Computed values

When the CaF2 (111)/Sr (111) interface is calculated with r²SCAN+rVV10 with HSE06 band edges, the n-type Schottky barrier is 1.58 eV.

We ran r²SCAN with spin–orbit coupling on β-PbO2 (P42/mnm) (remark: The undoped crystal's own electrons and holes change the coefficient by 10 μV/K or more up to 10²⁰ per cm³ at 300 K, up to 10²¹ at 600 K and up to 10²¹ at 900 K, and the second set's often at heavier doping and lower temperature too. Those values, of which some even have their sign reversed, hang on the overlap, and on giving electrons and holes the same relaxation time. r2SCAN can close a real gap. HSE06 gives these bands a gap of 0.07 eV) and found that its S_undoped(300 K) is -25 μV K⁻¹, its S_undoped(600 K) is -22 μV K⁻¹ and its S_undoped(900 K) is -20 μV K⁻¹.